Simulation summary

MgV₂S₆ [No. 12], -3% biaxial strain in the (001) plane / DFT-r2SCAN (remark: without LO-TO splitting) / highest zone-center phonon frequency 555 cm⁻¹
V₃Cr₂W₇ [No. 71], +1.2% biaxial strain in the (100) plane / DFT-r2SCAN (remark: without LO-TO splitting) / highest zone-center phonon frequency 316 cm⁻¹